First-principles data

## K4InI5 in R-3m
r2SCAN+rVV10 results
formation enthalpy: -1.44 eV per atom

## U(C2O4)2·2H2O in C2/c
r2SCAN+rVV10 results
elastic shear modulus: 15.7 GPa
Young's modulus: 41.5 GPa
Poisson's ratio σ: 0.32
density: 3.71 g/cm^3
incompressibility K: 22.6 GPa
universal anisotropy factor AU: 14